Calculated properties

| formula | symmetry | functional | cell volume per atom [A^3/atom] |
|---|---|---|---|
| orthorhombic Sc₆Mg₅Ag | Cmmm | r2SCAN | 23 |
| tetragonal YHfZr₆Cu₄ | I4mm | HSEsol | 19 |